Simulation summary

We ran GGA-PBEsol on Al1 Ge1 Sb1 (space group P-3m1) and found that its lowest optical phonon at the zone centre (negative if imaginary) is 40.81 cm⁻¹. We ran PBEsol+DMFT at 600 K with a fixed double counting on Sc2TiRh5B2 (space group P4/mbm) and found that its magnetic ions' share of the states at the poorer edge of the gap by DMFT, taken as 0 if there is no gap or a wide band sets it is 0.00 %. We ran r²SCAN on Na2 Pu1 S4 Sn1 (space group P2/m) and found that its mean Bader charge (Na) is 0.86 e, its mean Bader charge (Pu) is 1.83 e, its mean Bader charge (Sn) is 1.31 e and its mean Bader charge (S) is -1.22 e. We ran r²SCAN on Cr1 Mn2 (space group P-3m1) and found that its quadrupole coupling size (Mn) is 1.90 MHz and its highest NQR line (Mn) is 0.569 MHz. When B2 Ga2 O7 Rb2 (space group P21/c) is calculated with r²SCAN, the electrons per atom (filled shells, Rb 4p) is 6.0, the band centre from the valence band top (filled shells, Rb 4p) is -8.75 eV, the electrons per atom (filled shells, Ga 4s) is 0.5, the band centre from the valence band top (filled shells, Ga 4s) is -5.97 eV, the electrons per atom (filled shells, Ga 4p) is 0.8 and the band centre from the valence band top (filled shells, Ga 4p) is -3.57 eV. When Y2FeCo3 (space group P63/mmc) is calculated with r²SCAN, the unscreened plasma energy of free electrons is 3.11 eV, the least unscreened plasma energy over polarisations is 2.94 eV, the lowest plasmon is 14.75 eV, the plasmonic quality −ε1/ε2 at 633 nm is 0.17, the sunlight absorbed by an opaque piece is 40 % and the daylight through a 10 nm film is 23 %. When TiN(001) on LaGaO3(120) (orthorhombic perovskite structure) is calculated with r2SCAN+rVV10 (remark: this method failed its lab check), the work of separation is 1.09 J/m², the work of adhesion (at most twice the metal's surface energy) is 1.09 J/m² and the contact angle is 113 degrees. We ran HSE06 on P_{O} in amorphous O60Al40 (remark: this method failed its lab check; a learned potential made the glass) and found that its standard deviation over sites of the transition level above valence band (+1/0) is 0.60 eV, its standard deviation over sites of the transition level above valence band (0/-1) is 0.35 eV and its standard deviation over sites of the transition level above valence band (+1/-1) is 0.28 eV. We ran r²SCAN on Ba3Au4Zn2Al2 (space group P-3m1) and found that its interband ε2 (3 eV) is 8.0 and its interband ε2 (5 eV) is 5.5. When H11 N30 Re1 Si18 (space group P1) (start: r²SCAN) is calculated with GW (G0W0@r2SCAN), the computed band gap is 2.66 eV. When H_{i} in Ba1 O17 Si5 Y4 (space group P21/m) (growth conditions giving the lowest defect formation energy) is calculated with r2SCAN with HSE06 band edges, the formation energy with Fermi level in mid gap is 1.23 eV. When Al3 Pt1 (space group Cmcm) is calculated with r²SCAN, the computed band gap is 0.00 eV. We ran r²SCAN on Br1 Cs1 I1 (space group Cm) (remark: doubtful) and found that its hole mass (harmonic mean over directions) is 0.698 m_e. When Cr3 Mn3 O16 W2 (space group P1) is calculated with r2SCAN+U, the elastic constant (C45) is -1.2 GPa, the elastic constant (C46) is 1.9 GPa and the elastic constant (C56) is 8.7 GPa. We ran PET-MAD-S 1.6 (machine-learned potential) on ordered Mo2.5W0.5Al4 (space group Amm2) and found that its formation energy is -0.19 eV per atom. We ran r2SCAN+U+rVV10 on Br4 Cs2 I2 Mn1 (space group I4/mmm) and found that its electron density of states mass is 0.37 m_e, its effective density of conduction states at 300 K is 5.6e+18 per cm³, its distance to the next conduction band of its spin is 0.07 eV, its distance to the conduction bottom of the other spin is 2.63 eV, its hole mass is 0.99 m_e and its hole density of states mass is 2.9 m_e.